When triclinic Mo₂RuTe₄ [P1̄] is calculated with hybrid DFT (HSE06), the calculated bandgap is 0.39 eV. When interstitial H in ZnS [P3m1] (in the growth that favours it most) is calculated with r2SCAN with HSE06 band edges, the formation energy (EF = Eg/2) is 2.10 eV. When rhombohedral ZnFeTa [R3̄m] is calculated with DFT (r2SCAN), the heat of formation is -0.10 eV per atom. When Au substituting for Mg (site 3 of 3) in Mg4STe3 [Pmn21] (1 in 16) is calculated with hybrid DFT (HSE06), the calculated widest DOS gap near the Fermi level EF is 2.108 eV, the calculated gap between the highest occupied and lowest unoccupied levels is 0.759 eV, the net magnetic moment of the simulation cell (spin only) is 1 μ_B and the largest atomic spin magnetic moment is 0.250 μ_B. We ran hybrid DFT (HSE06) on monoclinic Cu₃GeP₇ [P2₁/m] and found that its calculated bandgap is 0.67 eV. When tetragonal Sn₃Ag [P4/mmm] is calculated with PET-OMat-S (machine-learned potential), the lowest Γ-point phonon frequency excluding acoustic modes (imaginary reported as negative) is 28.07 1/cm. When SrBiO(AsO4) [P-1] is calculated with DFT (r2SCAN), the effective longitudinal optical phonon frequency is 50 meV. We ran DFT (r2SCAN) on La2MgPd4Sn3 [P-4m2] and found that its CIE L* is 76, its redness (a*) is -5, its colour coordinate b* is 19 and its C* (CIELAB color) is 20.